At the r2SCAN level, Sr3La2N4 (C2/m, No. 12) shows a L* of 60, a colour parameter a* of -6, a CIELAB b* of 5 and a CIELAB chroma of 8.